Computed values

Compound & Space group & Functional & Volume [A^3/atom] \\
\hline
Ba2AlSe4 & P21/c & r²SCAN+rVV10 & 30.3 \\
NbTiO4 & P2_1 & r²SCAN & 10.3 \\